Formula	Space group	Theory	Formation energy [eV per atom]
ScAgSbS4	Imma	DFT-r2SCAN	-0.9